Compound, Space group, Theory, Result
Sr₂BiTaO₆, P4/mmm, DFT (PBE), volume of the conventional unit cell 156.6 Å³; number of formula units Z 1
Ti₇Ni₆, R3̄m, PET-OMat-S (machine-learned potential), volume of the conventional unit cell (hexagonal axes) 533.9 Å³; number of formula units Z 3
Ba8Bi5Te, I-4, r2SCAN+rVV10, cell volume (Z = 2) 1181 Å³
Hg8Cd3OsTe8S4, Cm, HSEsol, cell volume 1427 Å³; number of atoms in the cell 48; volume per atom 29.73 Å³